Simulation summary

| Crystal | Space group | Method | Remark | Result |
|---|---|---|---|---|
| As1 Ni1 O4 Tl1 | R-3 | DFT-r2SCAN | - | magnetic moment 0.00 μB per formula unit |
| Fe2IrNi3B6 | Amm2 | DFT-r2SCAN | another spin order may be lower | magnetic moment 3.57 μB per formula unit |
| Co5 Fe1 Ga4 | P4/mmm | DFT-r2SCAN | doubtful | net moment 6.02 μB/formula unit |
| NpPd2Au3 | Imm2 | DFT-r2SCAN | - | magnetic moment per formula unit 0.00 μB |
| Cd5In2Te8 | I-4m2 | DFT-r2SCAN | - | total spin moment per formula unit 0.00 μB |
| Cr3 Rb3 S1 Se5 | Cm | DFT (LDA) | another spin order may be lower | net magnetic moment 9.0 μB per formula unit |
| Cs1 K1 Pt3 Se4 | C2/c | r²SCAN+rVV10 | - | net magnetic moment 0.00 μB per formula unit |
| Ac1 Ba2 Bi1 O6 | Pc | DFT-r2SCAN | - | net magnetic moment 0.00 μB/formula unit |